DFT results

compound  space group  case  theory  remark  acceptor ionization energy [eV]  trap depth of the deepest defect level, relative to the nearest band edge [eV]
SnSb2I2  P-3m1  interstitial H  a hydrogen-like model (on r²SCAN+rVV10's band mass)  a hydrogen-like estimate  0.02  0.02
Mg4CdTe5  P3m1  P on Te's site  r²SCAN+rVV10, against HSE06's band edges  -  0.59  0.59
GeAs2Se4  R-3m  Ag on Ge's site  a hydrogen-like model (on r²SCAN+rVV10's band mass)  a hydrogen-like estimate  0.00  0.00
ScHf2TaCo4Sb4  P-42m  Fe on Co's site  a hydrogen-like model (on r²SCAN's band mass)  a hydrogen-like estimate  0.02  0.02
rhombohedral Sb2Te3 (diantimony tritelluride)  R-3m  Mg-for-Sb substitution (MgSb)  a hydrogen-like model (on r²SCAN+rVV10's band mass)  a hydrogen-like estimate  0.00  0.00